DFT results

Task: estimate the SevenNet-l3i5 (machine-learned potential) result for Ge<sub>2</sub>ZrSiO<sub>6</sub> (space group Pmm2, No. 25).
Answer: cell volume (Z = 1) 129.3 Å³

Q: What does r2SCAN give for TlIrF<sub>8</sub> (thallium iridium fluoride) (space group P-1, No. 2)?
A: The cell volume (10 atoms) is 145.7 Å³ and the volume per atom is 14.57 Å³.

Q: What does PET-OMat-S (machine-learned potential) give for In2Al2NP3 (space group Pmm2)?
A: The cell volume is 163.2 Å³ and the number of atoms in the cell is 8.

Q: What does MACE-MPA-0 (machine-learned potential) give for YSi<sub>2</sub>NbO<sub>8</sub> (space group I-4m2, No. 119)?
A: The cell volume is 276.9 Å³ and the number of formula units Z is 2.

Q: What does HSE06 give for CaAg<sub>2</sub>SiS<sub>4</sub> (space group I222, No. 23)?
A: The cell volume is 344.4 Å³ and the number of atoms in the cell is 16.

Task: estimate the r2SCAN result for Na<sub>3</sub>Gd(CO<sub>3</sub>)<sub>3</sub> (space group Ama2, No. 40).
Answer: cell volume 769.9 Å³ and number of formula units Z 4

Q: What does r2SCAN give for Ca<sub>4</sub>Ti<sub>4</sub>GeSi<sub>3</sub>O<sub>20</sub> (space group P1, No. 1)?
A: The cell volume is 372.8 Å³, the number of atoms in the cell is 32 and the volume per atom is 11.65 Å³.

Q: What does rev-vdW-DF2 give for Ni<sub>6</sub>AlAs (nickel aluminum arsenide) (space group P4/mmm, No. 123)?
A: The cell volume (Z = 1) is 89.91 Å³ and the volume per atom is 11.24 Å³.

Q: What does r²SCAN+SOC give for intermetallic TiTaCu (space group P4/nmm, No. 129)?
A: The cell volume (6 atoms) is 92.72 Å³ and the volume per atom is 15.45 Å³.

Task: estimate the BEEF-vdW result for LaCuCdP2 (space group P3m1).
Answer: cell volume (5 atoms) 109.8 Å³

Q: What does r2SCAN give for NaCaCuSi (sodium calcium copper silicide) (space group Pmn2<sub>1</sub>, No. 31)?
A: The cell volume is 385.0 Å³, the number of formula units Z is 4 and the volume per atom is 24.06 Å³.

Task: estimate the r²SCAN+rVV10 result for V<sub>4</sub>WC<sub>4</sub>P (space group R-3m, No. 166).
Answer: cell volume (hexagonal axes) 303.4 Å³ and number of atoms in the cell 30

Q: What does r2SCAN give for Li<sub>7</sub>N<sub>2</sub>Cl (space group R3m, No. 160)?
A: The cell volume (hexagonal axes) is 340.5 Å³ and the number of atoms in the cell is 30.

Task: estimate the PET-OMat-S (machine-learned potential) result for KNaLiAs (potassium sodium lithium arsenide) (space group R3m, No. 160).
Answer: cell volume (hexagonal axes) 345.1 Å³, number of formula units Z 3 and volume per atom 28.76 Å³

Task: estimate the r2SCAN result for Sc<sub>2</sub>Nb<sub>3</sub>Ge<sub>3</sub> (scandium niobium germanide) (space group Amm2, No. 38).
Answer: cell volume 575.0 Å³, number of atoms in the cell 32 and volume per atom 17.97 Å³

Q: What does PBE give for ordered Na<sub>0.75</sub>Li<sub>0.25</sub>Br (space group P-43m, No. 215)?
A: The cell volume is 266.7 Å³ and the number of atoms in the cell is 8.

Q: What does r2SCAN give for Na<sub>5</sub>Al<sub>4</sub>F<sub>17</sub> (sodium aluminum fluoride) (space group Imm2, No. 44)?
A: The cell volume is 623.5 Å³, the number of atoms in the cell is 52 and the volume per atom is 11.99 Å³.

Q: What does r2SCAN give for Ca4Pt4AlCd (space group Pmmm)?
A: The cell volume (10 atoms) is 218.8 Å³ and the volume per atom is 21.88 Å³.

Task: estimate the r2SCAN result for SrCo<sub>2</sub>O<sub>3</sub> (strontium cobalt oxide) (space group Cmmm, No. 65).
Answer: cell volume (12 atoms) 156.4 Å³ and volume per atom 13.04 Å³

Task: estimate the PET-MAD-S 1.6 (machine-learned potential) result for In<sub>3</sub>AlP<sub>2</sub>Sb<sub>2</sub> (space group Amm2, No. 38).
Answer: cell volume 915.2 Å³ and number of atoms in the cell 32

Task: estimate the optB88-vdW result for Ti<sub>2</sub>SiGe (space group P-6m2, No. 187).
Answer: cell volume 71.24 Å³, number of formula units Z 1 and volume per atom 17.81 Å³

Q: What does r2SCAN give for CaY<sub>3</sub>CuAu<sub>3</sub>Si<sub>4</sub> (space group P6<sub>3</sub>/mmc, No. 194)?
A: The cell volume is 490.1 Å³, the number of formula units Z is 2 and the volume per atom is 20.42 Å³.

Task: estimate the r2SCAN result for K<sub>2</sub>TlInCl<sub>8</sub> (potassium thallium indium chloride) (space group I-4, No. 82).
Answer: cell volume (24 atoms) 731.5 Å³

Q: What does PBEsol give for Ga<sub>3</sub>B<sub>2</sub>P<sub>5</sub> (space group Imm2, No. 44)?
A: The cell volume (Z = 2) is 325.3 Å³.